Computed values

GdCu2Si2 (space group I4/mmm, No. 139)
functional: GGA-PBEsol
remark: other calculations of this phase find no net moment
net magnetisation: 6.98 μB per formula unit

Sr3Y2P4 (space group Pnma)
functional: r²SCAN
net moment: 0.00 μB/formula unit

NiRh2Pt (space group P4/mmm, No. 123)
functional: r²SCAN
magnetic moment per formula unit: 2.27 μB

GdSbO4 (space group P2/c, No. 13)
functional: TASK
remark: another spin order may be lower
magnetic moment per formula unit: 7.00 μB

PdCo2Sn2 (space group Pmma)
functional: r²SCAN
remark: another spin order may be lower
net moment: 1.15 μB/formula unit

Mn3Ni2 (space group P4/mmm, No. 123)
functional: optB88-vdW+SOC
remark: doubtful
magnetic moment: 9.12 μB/formula unit

K3CaHP2O8 (space group C2/m, No. 12)
functional: HSE06+D3
magnetic moment: 0.00 μB per formula unit

La17ScRuZn17Si18 (space group Cm)
functional: r²SCAN
remark: the magnetic order is undecided
total magnetic moment: 2.08 μB/formula unit

BaLu2O4 (space group Fd-3m, No. 227)
functional: r²SCAN+rVV10
magnetic moment: 0.00 μB/formula unit

Rb2(N3)Br (space group I4/mmm, No. 139)
functional: r²SCAN
magnetic moment: 0.00 μB per formula unit

AlZrTe (space group Cmcm, No. 63)
functional: GGA-PBE
net moment per formula unit: 0.00 μB

W3O8(SO4) (space group P21/c, No. 14)
functional: HSE06+D3
magnetic moment: 0.00 μB per formula unit

MgFe2O4 (space group Imma)
functional: GGA-PBEsol
total spin moment per formula unit: 0.25 μB

Re4Fe2PtCo3 (space group P4mm, No. 99)
functional: GGA-PBEsol
remark: doubtful; another spin order may be lower
net moment m per formula unit: 1.98 μ_B

CaNb2CN2 (space group R-3m, No. 166)
functional: r²SCAN
magnetic moment per formula unit: 0.00 μB

scheelite lutetium orthovanadate
functional: r²SCAN
net moment m per formula unit: 0.00 μ_B